{"compound": "InAl3Sb4", "space_group": "R3m, rhombohedral", "method": "DFT-PBEsol", "density [g/cm³]": 4.632, "mean distance to the nearest neighbour [Å]": 2.684, "lattice constant a [Å]": 4.423, "lattice constant c [Å]": 43.34, "mean distance from the Sb site to its 4 nearest neighbours [Å]": 2.710}
{"compound": "lithium superoxide", "space_group": "I4/mmm, tetragonal", "method": "optB86b-vdW", "density [g/cm³]": 2.11, "energy above competing phases [meV/atom]": 104}
{"compound": "NaSiO", "space_group": "P-3m1, trigonal", "method": "DFT-r2SCAN", "density [g/cm³]": 2.41, "energy above competing phases [meV/atom]": 203, "cohesive energy [eV/atom]": 4.38, "states at Fermi level [per eV per atom]": 0.07}
{"compound": "KC8Br", "space_group": "P21/m, monoclinic", "method": "r²SCAN+rVV10", "density [g/cm³]": 2.54, "energy above competing phases [meV/atom]": 24, "cohesive energy [eV/atom]": 6.78, "states at Fermi level [per eV per atom]": 0.00}
{"compound": "YPtSb", "space_group": "F-43m", "method": "r²SCAN+rVV10", "density [g/cm³]": 9.55, "energy above competing phases [meV/atom]": -163, "cohesive energy [eV/atom]": 5.76}
{"compound": "Yb4Mg3Ga", "space_group": "Im-3m, cubic", "method": "DFT-r2SCAN", "density [g/cm³]": 6.51, "cohesive energy [eV/atom]": 2.22, "states at Fermi level [per eV per atom]": 1.395}
{"compound": "manganous bromide", "space_group": "P-1, triclinic", "method": "r²SCAN+rVV10", "density [g/cm³]": 4.36, "energy above competing phases [meV/atom]": 45, "cohesive energy [eV/atom]": 3.32, "observed": "MnBr2 (CdI2 type, P-3m1): density 4.385 g/cm³ (298 K, pycnometry in toluene); MnBr2 (P-3m1): cohesive energy 209.4 kcal/mol"}
{"compound": "MoO3", "space_group": "P21/c", "method": "r²SCAN+rVV10", "density [g/cm³]": 4.63, "energy above competing phases [meV/atom]": -40, "cohesive energy [eV/atom]": 5.73, "observed": "MoO3 (orthorhombic layer structure, Pbnm, Pnma): density 4.709 g/cm³ (298 K, from lattice parameters); MoO3 (rhombic, Pnma): cohesive energy 5.5367 eV per atom (0 K)"}
{"compound": "Ti2V3C3N2", "space_group": "I4/mmm, tetragonal", "method": "DFT-r2SCAN", "density [g/cm³]": 5.66, "energy above competing phases [meV/atom]": 59, "cohesive energy [eV/atom]": 6.66, "states at Fermi level [per eV per atom]": 0.52}
{"compound": "Sc2Rh2IrZn", "space_group": "P-3m1, trigonal", "method": "DFT-r2SCAN", "density [g/cm³]": 9.99, "energy above competing phases [meV/atom]": 9, "cohesive energy [eV/atom]": 5.51, "states at Fermi level [per eV per atom]": 0.29}
{"compound": "Li2CoFe3O6", "space_group": "C2, monoclinic", "method": "r²SCAN+U", "density [g/cm³]": 5.04, "energy above competing phases [meV/atom]": 43}
{"compound": "BaZr2N3I", "space_group": "P4/nmm", "method": "r²SCAN+rVV10", "density [g/cm³]": 5.90, "energy above competing phases [meV/atom]": 110, "cohesive energy [eV/atom]": 6.02, "states at Fermi level [per eV per atom]": 0.19}
{"compound": "chalcopyrite MgSnAs2", "space_group": "I-42d, tetragonal", "method": "r²SCAN+rVV10", "density [g/cm³]": 4.44, "energy above competing phases [meV/atom]": -27, "cohesive energy [eV/atom]": 3.25}
{"compound": "CuMn2O6", "space_group": "P-31m, trigonal", "method": "DFT-r2SCAN", "density [g/cm³]": 5.37, "energy above competing phases [meV/atom]": 114, "cohesive energy [eV/atom]": 4.44, "states at Fermi level [per eV per atom]": 0.65}
{"compound": "KGeIO6", "space_group": "P312, trigonal", "method": "DFT-r2SCAN", "density [g/cm³]": 4.20, "energy above competing phases [meV/atom]": 6, "cohesive energy [eV/atom]": 3.71}
{"compound": "NaHfTaWO8", "space_group": "I-4", "method": "DFT-r2SCAN", "density [g/cm³]": 8.39, "cohesive energy [eV/atom]": 6.70}
{"compound": "Li2V3O7", "space_group": "C2/m", "method": "r²SCAN+U", "density [g/cm³]": 3.86, "energy above competing phases [meV/atom]": 125}
{"compound": "RbScCl3", "space_group": "Pnma, orthorhombic", "method": "DFT-r2SCAN", "density [g/cm³]": 2.90, "cohesive energy [eV/atom]": 3.94, "states at Fermi level [per eV per atom]": 0.11}
{"compound": "NdTiNbO6", "space_group": "P21/c", "method": "DFT-r2SCAN", "density [g/cm³]": 5.72, "energy above competing phases [meV/atom]": 1}
{"compound": "BaAg2SnS4", "space_group": "I-42m, tetragonal", "method": "DFT-r2SCAN", "density [g/cm³]": 4.95, "cohesive energy [eV/atom]": 3.76, "observed": "BaAg2SnS4 (orthorhombic, I222): density 5.003 g/cm³ (single crystal, X-ray density)"}
{"compound": "tellurium(II) iodide", "space_group": "Pbca, orthorhombic", "method": "r²SCAN+rVV10", "density [g/cm³]": 5.03, "energy above competing phases [meV/atom]": 61, "cohesive energy [eV/atom]": 1.85}
{"compound": "LaTc4O12", "space_group": "Im-3m, cubic", "method": "DFT-r2SCAN", "density [g/cm³]": 5.47, "energy above competing phases [meV/atom]": 57, "cohesive energy [eV/atom]": 5.58, "states at Fermi level [per eV per atom]": 0.40}
{"compound": "thiospinel CoRh2S4", "space_group": "Fd-3m", "method": "DFT-r2SCAN", "density [g/cm³]": 5.51, "cohesive energy [eV/atom]": 4.53}
{"compound": "SrAg3O4", "space_group": "Pm-3n", "method": "DFT-r2SCAN", "density [g/cm³]": 7.08, "energy above competing phases [meV/atom]": -12, "states at Fermi level [per eV per atom]": 0.37}